Simulation summary

Calculations on Ti3GaVSe8 (R3m) with DFT-PBEsol yield a unit cell volume (hexagonal axes) of 809.2 Å³ and a number of atoms in the cell of 39.